First-principles data

Within HSE, CaV2O6 (space group C2/m) is found to have a calculated smallest valence-to-conduction band separation at the same k-point of 4.24 eV and a calculated band gap in the presence of spin-orbit coupling of 4.12 eV.

Within HSE, Al2Ge2O7 (space group P21/c) is found to have a calculated smallest valence-to-conduction band separation at the same k-point of 5.46 eV and a calculated band gap in the presence of spin-orbit coupling of 5.46 eV.

LiAgP2 (space group Cc) was studied in HSE, where its calculated smallest valence-to-conduction band separation at the same k-point equals 1.06 eV and its calculated band gap in the presence of spin-orbit coupling equals 0.51 eV.

Within HSE, Au3VTe4 (space group P-43m) is found to have a calculated smallest valence-to-conduction band separation at the same k-point of 1.23 eV, a calculated band gap in the presence of spin-orbit coupling of 0.81 eV and a calculated min. direct gap (incl. SOC) of 1.25 eV.

SrHf(PO4)2 (space group C2/c) was studied in HSE, where its calculated smallest valence-to-conduction band separation at the same k-point equals 6.95 eV, its calculated band gap in the presence of spin-orbit coupling equals 6.93 eV and its calculated min. direct gap (incl. SOC) equals 6.93 eV.

Mg6Ge2Si (space group Immm) was studied in HSE, where its calculated smallest valence-to-conduction band separation at the same k-point equals 0.77 eV.

Within HSE, RbTl3(IO3)6 (space group P-1) is found to have a calculated smallest valence-to-conduction band separation at the same k-point of 3.29 eV and a calculated band gap in the presence of spin-orbit coupling of 3.18 eV.

PbICl (space group Pnma) was studied in HSE, where its calculated smallest valence-to-conduction band separation at the same k-point equals 3.59 eV, its calculated band gap in the presence of spin-orbit coupling equals 2.77 eV and its calculated min. direct gap (incl. SOC) equals 2.82 eV.